Ag$_3$Sb (P6$_3$/mmc) | DFT-PBEsol | cell volume (8 atoms) 149.0 Å³
CaBiMgSbO$_6$ (P2$_1$) | hybrid DFT (HSE06) | cell volume (Z = 2) 245.4 Å³ | volume per atom 12.27 Å³
NbW$_3$S$_4$Se$_4$ (Imm2) | rVV10 | cell volume 489.2 Å³ | number of formula units Z 2
Ca$_3$AlN (Pm$\bar{3}$m) | DFT (LDA) | cell volume (5 atoms) 111.9 Å³
MgHg2Zn2S5 (I-4m2) | DFT (r2SCAN) | cell volume 452.5 Å³ | number of atoms in the cell 20
MnPd$_3$Ge (P4/nmm) | DFT-PBE | cell volume 160.2 Å³ | number of formula units Z 2 | volume per atom 16.02 Å³
C$_6$H$_{16}$Al$_2$Cl$_4$N$_2$ (P$\bar{1}$) | rVV10 | cell volume 332.2 Å³ | number of atoms in the cell 30 | volume per atom 11.07 Å³
Ag$_8$CuBi$_3$ (P3m1) | r²SCAN+SOC | cell volume (12 atoms) 255.2 Å³
WTeO$_6$ (P4/mbm) | DFT-PBEsol | cell volume 210.1 Å³ | number of atoms in the cell 16 | volume per atom 13.13 Å³
Na$_2$CdBr$_3$Cl (Amm2) | DFT-PBEsol | cell volume 392.8 Å³ | number of atoms in the cell 14
Sr$_2$GeTe$_4$ (P2$_1$/m) | r²SCAN+rVV10 | cell volume 486.9 Å³ | number of atoms in the cell 14
ScGa$_2$N$_3$ (Amm2) | hybrid DFT (HSE06) | cell volume 283.2 Å³ | number of atoms in the cell 24